formula, space group, method, CBM effective mass [m_e]
RbAsF6, R-3, r²SCAN, 0.91
PrEr3S6, P21/m, r²SCAN, 0.69